With PET-MAD-S 1.6 (machine-learned potential), we obtain for InGeI2Br (Cm, #8) a frequency of the lowest Γ-point optical mode (negative values denote imaginary frequencies) of -60.23 cm^-1.
Calculations on the lead nickel tin oxide PbNi2Sn2O7 (I4/mmm, #139) (on the lattice of BaNi2Sn2O7) with DFT (PBEsol) yield a frequency of the lowest Γ-point optical mode (negative values denote imaginary frequencies) of -82.27 cm^-1.
Calculations on B2NP (P-4m2, #115) with vdW-DF3-opt2 yield a frequency of the lowest Γ-point optical mode (negative values denote imaginary frequencies) of 259.1 cm^-1.
With DFT (r2SCAN), we obtain for palmierite-type Ba3Nb2O8 (R-3m, #166) (-0.8% biaxial strain in the (0001) plane) a frequency of the lowest Γ-point optical mode (negative values denote imaginary frequencies) of -44.54 cm^-1, a mean clamped-ion dielectric constant of 3.583, a zero-frequency electronic refractive index (directional average) of 1.893 and a birefringence (n_e − n_o) of 0.030.
With hybrid DFT (HSE06), we obtain for the Ta-Mo compound Ta4Mo3 (P6/mmm, #191) (on the lattice of Ta4Cr3) a frequency of the lowest Γ-point optical mode (negative values denote imaginary frequencies) of 90.25 cm^-1.
Calculations on Y2CuZnAs2O2 (P-4m2, #115) (+2.4% biaxial strain in the (110) plane, other dimensions held) with hybrid DFT (HSE06) yield a frequency of the lowest Γ-point optical mode (negative values denote imaginary frequencies) of 36.93 cm^-1.
Calculations on CdBe3S3Se (Pmm2, #25) (-3% uniaxial strain along [100]) with DFT-LDA yield a frequency of the lowest Γ-point optical mode (negative values denote imaginary frequencies) of 67.75 cm^-1.
With PET-MAD-S 1.6 (machine-learned potential), we obtain for TlSbBr6 (C2/m, #12) (remark: doubtful: it relaxed to a cell whose proportions differ from the given one's by over 8%) a frequency of the lowest Γ-point optical mode (negative values denote imaginary frequencies) of 15.42 cm^-1.